crystal & symmetry & method & result \\
\hline
β-cristobalite-type germanium(IV) oxide & #122 & DFT (PBEsol) & unit-cell volume (Z = 4) 193.0 Å³ \\
monoclinic BaAl$_4$O$_7$ & #15 & DFT (PBEsol) & unit cell volume 662.5 Å³; number of formula units Z 4 \\